Calculated properties

NiO6TiW in P-31c by r2SCAN+U -> Ti quadrupolar coupling magnitude 8.61 MHz, highest Ti NQR frequency 1.85 MHz, electric field gradient Vzz at W 12.3 ×10²¹ V/m², EFG asymmetry (W) 0.00, electric field gradient Vzz at O 3.43 ×10²¹ V/m², EFG asymmetry (O) 0.67
Nd2(HPO3)3·H2O in P21/c by r2SCAN meta-GGA -> nearest-neighbour H–O distance 0.98 Å, nearest-neighbour H–P distance 1.39 Å, nearest-neighbour P–O distance 1.50 Å, nearest-neighbour Nd–O distance 2.33 Å
Au4BaIn4 in P42/nmc by r2SCAN meta-GGA -> unscreened free-carrier plasma energy ħω_p 4.77 eV, minimum unscreened plasma energy over polarizations 4.24 eV, lowest plasmon excitation energy 9.81 eV, LSPR quality factor −ε′/ε″ (λ = 633 nm) 0.51, total solar absorptance of an opaque surface 29 %, luminous transmittance of a 10 nm thick film 23 %
H4KNaPd in I-4m2 by r2SCAN meta-GGA -> electron effective mass in the ab plane 0.71 mₑ, effective mass of electrons along the crystallographic c axis 0.57 mₑ
Ni6PSi2 in P-62m by r2SCAN meta-GGA -> optical absorption per unit volume of a small spherical particle in water between 400 and 700 nm 16 μm²/μm³, optical absorption per unit volume of a small spherical particle in water between 700 and 1350 nm 3.2 μm²/μm³
CaLa3Al8 in P3m1 by r2SCAN meta-GGA -> intensity reflection coefficient at 450 nm 64 %, intensity reflection coefficient at 550 nm 63 %, intensity reflection coefficient at 633 nm 62 %, intensity reflection coefficient at 650 nm 62 %
Cr4PrSi4Y in P4/mmm, double counting: fixed, bands: r2scan, kelvin: 600 by r2SCAN+DMFT at 600 K with a fixed double counting (remark: 4f levels left out) -> magnetic-ion character at the poorer band edge in DMFT, set to 0 if gapless or if a wide band determines the gap 0.00 %
α-germanium selenide, -1.5% equibiaxial strain in (001) by rVV10 -> softest optical mode frequency at q = 0 (negative if unstable) 28.87 1/cm
AgCaSe3Y in C2/m by r2SCAN meta-GGA -> energy above the convex hull 46 meV per atom, cohesive energy (E_coh) 4.46 eV atom⁻¹, theoretical density 5.26 g/cm³
AuPd3Sn in Cmcm by r2SCAN meta-GGA -> average Bader charge of Pd -0.17 e, average Bader charge of Au -0.34 e, average Bader charge of Sn 0.86 e
O8Pd3Sn in Pm by r2SCAN meta-GGA -> net magnetic moment μ 0.00 μB per atom
junction between GaSb0.4375As0.5625 and Al0.9375Ga0.0625As0.5Sb0.5 grown on InP(001) by HSE06 with spin–orbit coupling -> conduction band step from GaSb0.4375As0.5625 to Al0.9375Ga0.0625As0.5Sb0.5 0.461 eV, valence band step from Al0.9375Ga0.0625As0.5Sb0.5 to GaSb0.4375As0.5625 0.416 eV, computed band gap of GaSb0.4375As0.5625 0.690 eV, computed band gap of Al0.9375Ga0.0625As0.5Sb0.5 1.567 eV
CdHg4Te5 in Imm2, (100) surface, 9.2 Å film by HISS (remark: doubtful: the cells may differ in a second way, such as a distortion that only some of them made, so their differences needn't come from the stated change) -> computed Eg 1.67 eV [experiment: bulk Hg0.8Cd0.2Te (alloy, F-43m): band gap 0.16 eV (298 K, optical absorption)]
P7Pd12Sr2 in P-3, Pd 3d core-level photoemission, reference: palladium, in space group 225 by r2SCAN meta-GGA -> binding energy EB (EF = 0) 336.56 eV, BE shift 1.48 eV, core-level shift in the initial-state approximation 0.98 eV, final-state contribution to the core-level shift 0.50 eV
AuBiS2 in P1 by r2SCAN+rVV10 -> mean atomic volume 24.8 Å^3/atom
CoNi6Zn3 in P21/m by r2SCAN meta-GGA -> average Bader volume of Co 10.8 Å3, average Bader volume of Ni 11.4 Å3, average Bader volume of Zn 10.9 Å3